compound, space group, functional, result
BaMg2Ag3, P4/mmm, DFT-r2SCAN, unit cell volume 134.1 Å³; number of atoms in the cell 6
3R-WSe2, R3m, optB88-vdW, unit cell volume (hexagonal axes) 193.7 Å³; number of formula units Z 3
Mg5CdLa8Ge2, I4/mmm, PET-OMAD-S (machine-learned potential), unit cell volume (32 atoms) 910.0 Å³
Pb2Zn3S5, R3m, DFT-PBEsol, "cell volume V (hexagonal axes, Z = 3) 722.9 Å³"
Sc4Se3S3, C2/m, rev-vdW-DF2, volume of the conventional unit cell 448.5 Å³; number of formula units Z 2; volume per atom 22.42 Å³
ScCoGa, Pnma, DFT-r2SCAN, unit-cell volume (Z = 4) 185.0 Å³
As2SSe2, R-3m, rVV10, unit-cell volume (hexagonal axes) 347.5 Å³; number of atoms in the cell 15; volume per atom 23.17 Å³
Cu2Ge4Sb5As, Cm, HSEsol+SOC, unit cell volume 622.1 Å³; number of formula units Z 2